{"compound": "Pt3GaO8", "space_group": "R-3m", "system": "neutral Ga self-interstitial (Ga_i), supercell size: 24 atoms", "method": "rVV10", "density of states within about 0.4 eV of the Fermi level [states/eV per atom]": 0.299}